Computed values

tetragonal PPrPt3 (space group P4/nmm) by r2SCAN meta-GGA -> cell volume (Z = 2) 182.3 Å³, volume per atom 18.23 Å³
orthorhombic C2V3 (space group Cmcm) by PET-OMat-S (machine-learned potential) -> conventional cell volume (20 atoms) 196.2 Å³
tetragonal Ga2NbNi9 (space group P4/mmm) by DFT (PBEsol) -> cell volume V (12 atoms) 135.2 Å³, volume per atom 11.26 Å³
tetragonal ordered ZnTe0.5S0.5 (space group I-42d) by HSEsol -> unit cell volume 372.0 Å³, number of atoms in the cell 16, volume per atom 23.25 Å³